Computed values

Cr3Al in Pm-3n by HSE06 → frequency of the lowest Γ-point optical mode (negative values denote imaginary frequencies) 161.5 cm^-1
orthorhombic La₂WO₆ in P2₁2₁2₁ by r2SCAN → energy above the convex hull 0.0 meV per atom, cohesive energy per atom 6.93 eV per atom, crystallographic density D_x 6.92 g/cc, spin-orbit-corrected formation energy per atom -3.268 eV per atom [expt.: La2WO6 (phase not stated): formation enthalpy = -2807 kJ/mol]
monoclinic TlPu(AsO₄)₂ in C2/m by r²SCAN+U → energy above the convex hull 99 meV per atom, crystallographic density D_x 5.73 g/cc
monoclinic Na₂Pb₃S₄ in C2/m by r²SCAN+rVV10 → V_zz at the Na nucleus -0.80 ×10²¹ V/m², Na quadrupolar asymmetry parameter η_Q 0.17, magnitude of C_Q(Na) 2.02 MHz, position of the highest-frequency peak in the sodium NQR spectrum 1.01 MHz
Na2Sc24Sb6N21 in P-31m by r2SCAN → formation energy -1.84 eV per atom
1T-HfTe₂ in P3̄m1, 2D slab, 2L by r2SCAN → density of states within about 0.2 eV of the Fermi energy 0.168 states/eV per atom
trigonal MgGeTeO₆ in P3̄1c, Ge on the Te site (Ge_Te) by r²SCAN with HSE06 band edges (remark: further charges may be stable) → E(−2/−1) - E_VBM 2.75 eV, E_CBM - E(−2/−1) 1.98 eV
trigonal Ni₂Pd₂Au in P3̄m1, double counting: fixed, bands: r2scan, kelvin: 600 by r²SCAN+DMFT at 600 K with a fixed double counting, paramagnetic → DMFT spectral gap in the paramagnetic state 0.0 eV, largest PM-state long-lived site magnetic moment along one axis calculated with DMFT 0.60 Bohr magnetons, largest equal-time local moment ⟨m_z²⟩^(1/2) from dynamical mean-field theory (DMFT) 1.03 Bohr magnetons
layered LiMoO₂ in R3̄m, (101̄0) slab, 4.0 Å thick film by HSE06 → calculated energy gap 0.00 eV
RbP11 in P21/m by r²SCAN+rVV10 → V_zz at the Rb nucleus -3.93 ×10²¹ V/m², Rb quadrupolar asymmetry parameter η_Q 0.61, magnitude of C_Q(Rb) 12.7 MHz, position of the highest-frequency peak in the rubidium NQR spectrum 6.73 MHz
orthorhombic TaIrSi₂ in Pmc2₁ by PBEsol → bulk modulus B 211 GPa
hexagonal BN in P6₃/mmc, Cu interstitial migration, hexagonal, net charge 0, unpaired electrons: 1 by HSE06 → barrier to migration along the (0 0 1) plane 0.20 eV
Ga3AlAs2Sb2 in R3m, +2% uniaxial strain along [1-100] by PBEsol → strain energy 2.374 meV per atom, uniaxial normal stress (compression negative) 1.585 GPa
NaAg2InBr6 in R3 by r²SCAN+rVV10 → VB1–VB2 splitting 0.00 eV
tetragonal MnPd(101) grown on wurtzite-derived Mg₂PN₃(100) by r²SCAN+rVV10 → minimum atom–atom distance between film and substrate 2.08 angstrom, interface dipole (ID) 2.15 eV
rhombohedral Y₃ZrO₆ in R3̄ by the RPA on formation and cohesion (on r²SCAN's orbitals) (remark: from hcp Zr) → random-phase-approximation (RPA) formation energy -3.69 eV per atom